{"compound": "Mg3Cd3S2Te4", "space_group": "No. 1", "system": "P dopant on a S site (P_{S}) (next to 2 Cd and 2 Mg), substituted fraction x = 1/6", "method": "TM", "calculated largest gap near E_F [eV]": 0.986, "calculated occupied-unoccupied gap [eV]": 0.114}
{"compound": "ScTeI", "space_group": "P3m1", "system": "neutral Te-on-I antisite, 27-atom cell", "method": "HLE17", "calculated largest gap near E_F [eV]": 1.344, "calculated occupied-unoccupied gap [eV]": 0.000}
{"compound": "Cd3Zn2S5", "space_group": "Imm2", "system": "neutral Cd vacancy (site 1 of 2), 30-atom cell", "method": "r2SCAN+D3(BJ)", "calculated largest gap near E_F [eV]": 1.940, "calculated occupied-unoccupied gap [eV]": 0.000}
{"compound": "Ta2O5", "space_group": "Cmmm", "system": "Ag substituting for Ta, 1 in 8", "method": "DD-RSH-CAM", "calculated largest gap near E_F [eV]": 1.772, "calculated occupied-unoccupied gap [eV]": 0.990, "measured": "undoped Ta2O5 (phase not stated): band gap = 4.0 eV"}
{"compound": "Pb7S5SeTe", "space_group": "No. 8", "system": "neutral S vacancy (V_{S}) (site 2 of 5), periodic cell with 42 atoms", "method": "LDA", "remark": "doubtful", "calculated largest gap near E_F [eV]": 0.233}
{"compound": "Hf4SnS7Se3", "space_group": "No. 156", "method": "r2SCAN+D3(BJ)", "calculated largest gap near E_F [eV]": 0.821, "calculated occupied-unoccupied gap [eV]": 0.821}
{"compound": "rubidium potassium magnesium hydride (RbKMg2H6)", "space_group": "No. 123", "method": "DD-r2SCANH", "calculated largest gap near E_F [eV]": 4.783, "calculated occupied-unoccupied gap [eV]": 4.783}
{"compound": "ordered CdS0.375Se0.625", "space_group": "No. 156", "system": "neutral Cd vacancy (V_{Cd}) (site 5 of 8), periodic cell with 48 atoms", "method": "r²SCAN", "remark": "doubtful: the moment doesn't fit the electron count, so bands are partly filled on this k-mesh", "calculated largest gap near E_F [eV]": 0.833, "calculated occupied-unoccupied gap [eV]": 0.000}